Calculated properties

compound & symmetry & theory & result \\
\hline
MgNiBN & P4/nmm & r²SCAN & first-neighbor distance r(B–N) 1.38 angstrom; first-neighbor distance r(Ni–B) 2.05 angstrom; first-neighbor distance r(Mg–N) 2.10 angstrom \\
orthorhombic NiAs$_{2}$ & Pbca, No. 61 & r²SCAN & first-neighbor distance r(Ni–As) 2.36 angstrom \\
orthorhombic SrCa$_{2}$Pt$_{2}$ & Cmc2$_{1}$, No. 36 & r²SCAN & nearest-neighbour spacing d(Pt–Pt) 2.80 angstrom; first-neighbor distance r(Ca–Pt) 2.84 angstrom; first-neighbor distance r(Sr–Pt) 3.34 angstrom \\
La2MgPdO6 & R-3 & r²SCAN & first-neighbor distance r(Pd–O) 1.99 angstrom; first-neighbor distance r(Mg–O) 2.04 angstrom; first-neighbor distance r(La–O) 2.40 angstrom \\